DFT results

formula & space group & theory & result \\
\hline
monolayer MoTe2 on Cu(100) & - & r²SCAN+rVV10 & unrelaxed work of separation 1.002 J/m²; spacing 2.507 Å; work function of the contact 4.661 eV \\
AcH2I & P-3m1 & r²SCAN+rVV10 & electrons per atom (filled shells, Ac 6d) 1.9; electrons per atom (filled shells, Ac 5f) 0.4; band centre from the valence band top (filled shells, Ac 5f) -1.41 eV; electrons per atom (filled shells, H 1s) 1.1; band centre from the valence band top (filled shells, H 1s) -1.78 eV; electrons per atom (filled shells, I 5p) 5.1 \\